We ran DFT (r2SCAN) on SrHo2S4 (Pnma) (calculated at 300 K) and found that its third-order anharmonic force in classically sampled thermal configurations as a percent of the harmonic force is 18, its percentage share of four-phonon interactions in the scattering of heat-conducting phonons is 7 and its tunnelling contribution as a percentage of thermal conductivity is 7.
We ran DFT (r2SCAN) on C20H24N8O6S6 (P-1) and found that its r2SCAN band gap before spin-orbit correction is 0.37 eV.
We ran DFT (r2SCAN) on CePu4Co3 (P4/mbm) and found that its formation energy per atom is 0.02 eV atom⁻¹.
When Hf2CuZn16 (R3m) is calculated with DFT (r2SCAN), the cell volume per atom is 14.4 Å3/atom.
When a (010)-oriented Ag3SnGe3SiP6 surface (Fmm2) is calculated with r²SCAN+rVV10, the γ_surf is 1.11 J m-2.
When In migration by the interstitial mechanism in CdTe (zinc-blende, charge +3) is calculated with hybrid DFT (HSE06) (remark: In r2SCAN a form with the displaced host atom further from the guest, or the host further rearranged, lies up to 0.6 eV below the lowest compact form; this method missed its lab check), the 3D migration barrier is 0.96 eV.
We ran r²SCAN+rVV10 on K2TbYSe4 (P2/m) (remark: 4f levels left out) and found that its energy above hull (E_hull) is 0.0 meV/atom and its crystal density is 4.66 g cm⁻³.
We ran r²SCAN+rVV10 on FeCoS2 (P-4m2) (lattice parameters set to MnCoS2 values) and found that its average DOS within approximately ±0.2 eV of the Fermi level is 0.392 states/eV per atom and its mean Fermi speed is 4.061 10⁵ m/s.
We ran hybrid DFT (HSE06) on Rb3IO5 (Cmcm) and found that its calculated electronic band gap is 3.91 eV.
We ran DFT (PBEsol) on InGaPAs (Pm) and found that its calculated electronic band gap is 0.25 eV.
When Ag5BiO4 (P21/c) is calculated with r²SCAN shifted to the HSE06 gap, the long-wavelength refractive index is 2.59, the high-frequency dielectric constant ε_∞ is 6.71, the index of refraction n for 589 nm light is 2.87, the optical anisotropy Δn in the long-wavelength limit is 0.032, the birefringence (λ = 589 nm) is 0.059 and the E_onset (direct absorption, α = 1/μm) is 2.62 eV.
We ran r²SCAN+rVV10 on two-layer NiSe2 (remark: this method failed a lab check: work of separation) and found that its interfacial work of separation is 0.431 J m-2.